Calculated properties

r2SCAN+rVV10 gives Tl3AgZr2Se6 in C2/m, #12 a unit-cell volume (Z = 2) of 624.7 Å³. MACE-MPA-0 (machine-learned potential) predicts that La2CoHfO6 in P4/mmm has a unit-cell volume of 132.3 Å³, a number of atoms in the cell of 10 and a volume per atom of 13.23 Å³. r2SCAN+D3(BJ) predicts that V2Pt3S6Se4 in P3m1 has a unit-cell volume of 291.2 Å³ and a number of formula units Z of 1. r2SCAN meta-GGA predicts that LiZn2AlSe4 in I-4, #82 has a unit-cell volume (16 atoms) of 363.8 Å³.